In the lab, Ge1 S2 (amorphous) shows a refractive index of 2.1635 (at 532 nm). According to HSE06+BSE, Ge1 S2 (P4$_1$2$_1$2) has an E$_B$ of the lowest-lying direct exciton of 0.444 eV and an index of refraction at 589 nm (excitons included) of 2.628.
At the HSE06+BSE level, O4 Se1 Sr1 (I4$_1$/a) (-0.75% biaxial strain in the (001) plane) shows an E$_B$ of the lowest-lying direct exciton of 1.733 eV and an index of refraction at 589 nm (excitons included) of 1.814.
At the G0W0+BSE level, Cd1 O7 Si2 Zr1 (C2) shows an E$_B$ of the lowest-lying direct exciton of 0.615 eV, an E$_X$ (lowest bright state) of 5.902 eV and an index of refraction at 589 nm (excitons included) of 1.848.
At the HSE06+BSE level, CaSnF6 (Fm-3m) shows an E$_B$ of the lowest-lying direct exciton of 3.167 eV, an E$_X$ (lowest bright state) of 5.563 eV and an index of refraction at 589 nm (excitons included) of 1.441.
According to G0W0+BSE, ZnO2 (Pa-3) (+1% biaxial strain in the (110) plane, other dimensions held) has an E$_B$ of the lowest-lying direct exciton of 1.211 eV and an index of refraction at 589 nm (excitons included) of 1.834.
At the HSE06+BSE level, F6 N1 Nb1 O2 (C2/m) shows an E$_B$ of the lowest-lying direct exciton of 3.129 eV, an E$_X$ (lowest bright state) of 4.214 eV and an index of refraction at 589 nm (excitons included) of 1.643.
According to HSE06+BSE, O6 Th1 Ti1 Zr1 (Cm) (-1.6% uniaxial strain along [100]) (remark: doubtful) has an E$_B$ of the lowest-lying direct exciton of 0.849 eV, an E$_X$ (lowest bright state) of 4.270 eV and an index of refraction at 589 nm (excitons included) of 2.216.
At the HSE06+BSE level, Ag1 Cl4 Li3 (I$\bar{4}$2m) shows an E$_B$ of the lowest-lying direct exciton of 1.281 eV, an E$_X$ (lowest bright state) of 3.830 eV and an index of refraction at 589 nm (excitons included) of 1.828.
When unstrained BeO (P63mc) is measured, the refractive index is 1.724 (at 589 nm). When unstrained BeO (wurtzite, P63mc) is measured, the exciton binding energy is 175 meV. At the HSE06+BSE level, wurtzite BeO (P6$_3$mc) (-2% biaxial strain in the (10-10) plane) shows an E$_B$ of the lowest-lying direct exciton of 0.676 eV, an E$_X$ (lowest bright state) of 9.208 eV and an index of refraction at 589 nm (excitons included) of 1.785.
At the G0W0+BSE level, Li3SbO4 (I4/mmm) shows an E$_B$ of the lowest-lying direct exciton of 0.670 eV, an E$_X$ (lowest bright state) of 3.905 eV and an index of refraction at 589 nm (excitons included) of 1.950.
According to HSE06+BSE, Li1 O1 (P$\bar{6}$m2) has an E$_B$ of the lowest-lying direct exciton of 2.785 eV.
At the HSE06+BSE level, O4 Sn1 Zr1 (I$\bar{4}$m2) (+1.6% biaxial strain in the (001) plane) shows an E$_B$ of the lowest-lying direct exciton of 0.439 eV, an E$_X$ (lowest bright state) of 4.646 eV and an index of refraction at 589 nm (excitons included) of 2.093.